Calculated properties

- Li₂Ag₂Zn (R3̄m): r2SCAN+rVV10 modulus of elasticity in shear 25 GPa, elastic modulus 67 GPa
- ZrIrBi (F4̄3m): DFT (r2SCAN) NN Ir–Bi separation 2.79 angstrom, NN Zr–Ir separation 2.79 angstrom
- rutile titania (P4₂/mnm), gap: own, wavelength: 589, thickness: 500: DFT (r2SCAN) computed absorption onset relative to the band gap 0.53 eV, computed EP at the smallest direct gap 0.00 eV, index of refraction n for 589 nm light 2.92, optical birefringence at 589 nm 0.247 [observed: refractive index = 2.7 (rutile, in air), size of the birefringence = 0.287 (rutile, mean value)]
- Nb7V (I4/mmm): DFT (LDA) average DOS within approximately ±0.2 eV of the Fermi level 1.546 states/eV per atom
- Bi2O2Te (I4/mmm): HSE06 + SOC σaa/τ at zero doping and T = 300 K 2.0 ×10¹⁸ per Ω m s, σaa/τ at zero doping and T = 600 K 7.9 ×10¹⁸ per Ω m s, σaa/τ at zero doping and T = 900 K 16 ×10¹⁸ per Ω m s, relaxation-time-normalized electrical conductivity of the undoped crystal parallel to the c axis at 300 K 0.78 ×10¹⁸ per Ω m s, relaxation-time-normalized electrical conductivity of the undoped crystal parallel to the c axis at 600 K 2.8 ×10¹⁸ per Ω m s, relaxation-time-normalized electrical conductivity of the undoped crystal parallel to the c axis at 900 K 5.0 ×10¹⁸ per Ω m s
- NaLi3B2F10 (C2/m): hybrid DFT (HSE06) (remark: without LO-TO splitting) top zone-centre optical mode 1114 cm^-1
- cesium cyanide (R3m), (101̄0) face: DFT (r2SCAN) surface energy σ 0.15 J m-2
- Y₅Ge₂Bi₂ (Cmce): r2SCAN+rVV10 mean imaginary dielectric constant ε₂ due to interband transitions at wavelengths of 800 to 2500 nm 17
- Rb2CeAg2S4 (C2/m): r2SCAN+rVV10 electron band mass 23.00 m0
- CdZn₂O₃ (Cc), holes: r2SCAN + SOC (remark: The undoped crystal's own electrons and holes change the coefficient by 10 μV/K or more up to 10¹⁸ per cm³ at 600 K and up to 10¹⁹ at 900 K, and the second set's often at heavier doping and lower temperature too. Those values, of which some even have their sign reversed, hang on the gap, and on giving electrons and holes the same relaxation time. r2SCAN usually makes a gap too narrow. HSE06 gives these bands a gap of 1.72 eV) S (300 K, doping 1e+18 cm⁻³) 656 μV K⁻¹, S (300 K, doping 1e+19 cm⁻³) 459 μV K⁻¹, S (300 K, doping 1e+20 cm⁻³) 272 μV K⁻¹, S (300 K, doping 1e+21 cm⁻³) 111 μV K⁻¹
- Dy₂SiO₄Se (Pbcm): DFT (r2SCAN) wavenumber of the most intense infrared band 946 cm^-1, integrated molar absorption coefficient of the strongest IR band 966 km/mol, total IR intensity 5980 km/mol, highest infrared-active longitudinal optical mode frequency 1001 cm^-1
- SrNpAs2 (R-3m): r2SCAN+rVV10 average Sr Bader charge 1.42 e, average Np Bader charge 1.66 e, average As Bader charge -1.54 e